compound & symmetry & functional & net moment per formula unit [μB] \\
\hline
Cs2Pa3PuO12 & R-3m, no. 166 & r²SCAN & 0.00 \\